First-principles data

formula & space group & theory & result \\
\hline
Hf$_2$TiN$_3$ & P$\bar{3}$m1 & r2SCAN & unit cell volume (Z = 1) 65.64 Å³ \\
SrCaSn$_2$Se$_2$S$_2$ & I4/mmm & r2SCAN & unit cell volume 424.0 Å³; number of formula units Z 2 \\
Ge3Te4 & C2/m & HSEsol & unit cell volume 420.6 Å³; number of formula units Z 2 \\
rock-salt SrTe & Fm$\bar{3}$m & PBEsol & unit cell volume (Z = 4) 289.5 Å³ \\
NiAgCu$_3$ & Cm & PBEsol & unit cell volume 123.0 Å³; number of atoms in the cell 10 \\
Ag$_2$Ir$_2$O$_5$ & Cm & r2SCAN & unit cell volume 1763 Å³; number of formula units Z 16 \\
Fe$_2$O$_3$ & R$\bar{3}$c & PBEsol & unit cell volume (hexagonal axes) 257.0 Å³; number of atoms in the cell 30 \\
Ta5VRe4 & P4/mmm & r2SCAN & unit cell volume (Z = 1) 160.5 Å³ \\
antiperovskite Lu$_3$AlC & - & PBEsol & unit cell volume (5 atoms) 103.0 Å³ \\
In$_4$PbBi$_5$ & I$\bar{4}$ & r2SCAN & unit cell volume 800.6 Å³; number of atoms in the cell 20 \\
AuZnBi & Cmcm & rev-vdW-DF2 & unit cell volume 267.7 Å³; number of atoms in the cell 12 \\
Ga3AlSeTe2S3 & Cm & r2SCAN & unit cell volume (20 atoms) 522.2 Å³ \\